Compound  Theory  Remark  Result
a-Si0.74Al0.26OxNy (N/(N+O) = 0.37)  r2SCAN+rVV10  a learned potential made the glass  average Born effective charge of Al 2.82 e; average Born effective charge of N -2.17 e; average Born effective charge of O -1.84 e; average Born effective charge of Si 3.20 e
a-Ta0.48Hf0.26La0.15Nb0.11O2.22  r2SCAN+rVV10  a learned potential made the glass  average Born effective charge of Hf 5.17 e; average Born effective charge of La 4.51 e; average Born effective charge of Nb 5.70 e; average Born effective charge of O -2.46 e; average Born effective charge of Ta 5.88 e
a-Ge14Se86  r2SCAN+rVV10  a learned potential made the glass  average Born effective charge of Ge 2.36 e; average Born effective charge of Se -0.38 e
a-Sn0.31Zn0.3Si0.24Ga0.15O1.625  r2SCAN+rVV10  a learned potential made the glass  average Born effective charge of Ga 2.94 e; average Born effective charge of O -1.91 e; average Born effective charge of Si 3.29 e; average Born effective charge of Sn 3.93 e; average Born effective charge of Zn 2.15 e
amorphous Sb35Ge25Se40  r2SCAN+rVV10  a learned potential made the glass  average Born effective charge of Ge 1.78 e; average Born effective charge of Sb 1.15 e; average Born effective charge of Se -2.15 e
amorphous Si43Y26Al24B7 oxide  r2SCAN+rVV10  a learned potential made the glass  average Born effective charge of Al 2.78 e; average Born effective charge of B 2.20 e; average Born effective charge of O -1.82 e; average Born effective charge of Si 3.19 e; average Born effective charge of Y 3.61 e
a-Zr0.36La0.26Nb0.23Y0.15O1.91  r2SCAN+rVV10  a learned potential made the glass  average Born effective charge of La 4.33 e; average Born effective charge of Nb 5.67 e; average Born effective charge of O -2.54 e; average Born effective charge of Y 3.90 e; average Born effective charge of Zr 5.07 e
a-Si0.5B0.22Zn0.18Al0.1O1.66  r2SCAN+rVV10  a learned potential made the glass; the cells have voids  average Born effective charge of Al 2.71 e; average Born effective charge of B 2.22 e; average Born effective charge of O -1.63 e; average Born effective charge of Si 3.18 e; average Born effective charge of Zn 1.97 e
a-Ta0.85Al0.15O2.35  r2SCAN+rVV10  a learned potential made the glass  average Born effective charge of Al 3.43 e; average Born effective charge of O -2.39 e; average Born effective charge of Ta 5.99 e
a-Se0.5Ge0.25Sb0.25  r2SCAN+rVV10  a learned potential made the glass  average Born effective charge of Ge 2.19 e; average Born effective charge of Sb 1.97 e; average Born effective charge of Se -2.13 e